Computed values

r²SCAN run on Au₆In₂Si [R3̄m] finished: bulk modulus = 110 GPa